Within r2SCAN+rVV10, cubic ErAs (100) grown on cubic TiN (100) is found to have a work of separation of 0.925 J/m², a shortest distance across of 2.53 Å and a contact potential of 1.25 eV.